Calculated properties

crystal  space group  functional  vibrational entropy (50 K) [J/(mol K)]  vibrational entropy (100 K) [J/(mol K)]  vibrational entropy (200 K) [J/(mol K)]  vibrational entropy (298 K) [J/(mol K)]  vibrational entropy (600 K) [J/(mol K)]  vibrational entropy (1000 K) [J/(mol K)]
ScCoSi  Pnma  r²SCAN  2.4  14.7  45.9  70.5  119.1  156.6